r2SCAN meta-GGA gives KCrIr3P4 (P2) a unit cell volume of 207.4 Å³ and a number of formula units Z of 1. vdW-DF2 gives CuAgSe4O10 (P-1, triclinic) a unit cell volume (16 atoms) of 260.4 Å³ and a volume per atom of 16.28 Å³.